DFT results

| crystal | symmetry | theory | remark | result |
|---|---|---|---|---|
| VCu2 | Immm | r2SCAN | - | unit cell volume 72.02 Å³; number of formula units Z 2 |
| Rb2FeAl3 | Pmma | r2SCAN | - | cell volume 842.2 Å³; number of atoms in the cell 24 |
| ZrSrO3 | R3c | r2SCAN | doubtful | conventional cell volume (hexagonal axes, Z = 6) 418.4 Å³ |
| Cu2Pd3Te4 | Cm | r2SCAN+rVV10 | - | unit cell volume (Z = 4) 758.9 Å³ |
| HfAl2PbO6 | I-42m | r2SCAN | - | cell volume V (Z = 2) 205.8 Å³ |
| MgHgTe2 | I-42d | r2SCAN+rVV10 | - | unit cell volume 544.5 Å³; number of formula units Z 4; volume per atom 34.03 Å³ |
| Bi2LaO4Cl | P4/mmm | PBEsol | - | cell volume 139.4 Å³; number of formula units Z 1; volume per atom 17.42 Å³ |
| Ga6AsSb5 | Cm | PET-MAD-S 1.6 (machine-learned potential) | - | conventional cell volume 668.2 Å³; number of atoms in the cell 24 |
| NbTa | Cmmm | MS-B86bl | - | unit cell volume 71.34 Å³; number of formula units Z 2; volume per atom 17.84 Å³ |
| Al4Ga3Sr2Si | P-4m2 | r2SCAN | - | volume of the conventional unit cell (10 atoms) 211.1 Å³ |
| MgHF | Cmmm | PBEsol | - | conventional cell volume 126.4 Å³; number of atoms in the cell 12 |
| Sn3Se2Te | P-3m1 | SevenNet-0 (machine-learned potential) | - | unit cell volume 176.1 Å³; number of formula units Z 1 |
| cubic SiB6 | - | optB88-vdW | - | volume of the conventional unit cell (7 atoms) 70.91 Å³ |
| Pt3NiCoMo2 | P2_1/m | r2SCAN | - | volume of the unit cell 196.4 Å³; number of atoms in the cell 14; volume per atom 14.03 Å³ |
| GaNiPtCu | P4/nmm | HSE06 | - | unit cell volume (8 atoms) 102.9 Å³ |
| Na | Im-3m | PBE+D4 | - | unit cell volume (2 atoms) 74.97 Å³ |
| hexagonal Cr2N | - | PBEsol | - | unit cell volume (9 atoms) 84.12 Å³ |
| CdSb | Fm-3m | r2SCAN | - | unit cell volume (8 atoms) 213.9 Å³ |
| KPtCu | P4/nmm | r2SCAN+rVV10 | - | unit cell volume (Z = 2) 139.0 Å³ |
| β-cristobalite-type GeO2 | I-42d | MACE-MPA-0 (machine-learned potential) | - | cell volume V 205.2 Å³; number of formula units Z 4; volume per atom 17.10 Å³ |
| TlCsH | R-3m | HSE06 | - | unit-cell volume (hexagonal axes, 18 atoms) 600.1 Å³ |
| SnMgF6 | P312 | PBEsol+D3(BJ) | - | unit-cell volume (8 atoms) 98.76 Å³ |
| KBrCl2 | P6_3/mmc | r2SCAN | - | unit cell volume 321.7 Å³; number of formula units Z 2; volume per atom 40.21 Å³ |
| BAlSb2 | R3m | CHGNet 0.3.0 (machine-learned potential) | doubtful: it relaxed to a cell whose proportions differ from the given one's by over 8% | cell volume (hexagonal axes, Z = 3) 273.7 Å³ |
| InGaV2As4 | Amm2 | PBEsol | - | unit cell volume 378.6 Å³; number of atoms in the cell 16 |
| In3Se2S | Cm | PBE+D3(BJ) | - | unit cell volume (Z = 4) 679.4 Å³ |
| NaSrCO3F | P-6m2 | SevenNet-l3i5 (machine-learned potential) | - | unit-cell volume (Z = 1) 111.7 Å³ |
| BeSiP2 | Amm2 | PBEsol | - | conventional cell volume (32 atoms) 527.5 Å³ |
| BeCd8Mg7Te8Se8 | P1 | HSEsol | - | cell volume V 935.4 Å³; number of formula units Z 1 |
| CoMnFe10 | P-1 | r2SCAN | doubtful: the run may have ended in a false, metastable or unconverged electronic or spin state | unit cell volume (Z = 1) 138.7 Å³; volume per atom 11.56 Å³ |
| ZnNb5 | P4/mmm | MACE-MPA-0 (machine-learned potential) | - | cell volume V 105.7 Å³; number of atoms in the cell 6 |
| SnCrCuTe4 | Imma | r2SCAN+rVV10 | - | unit cell volume (Z = 4) 765.5 Å³ |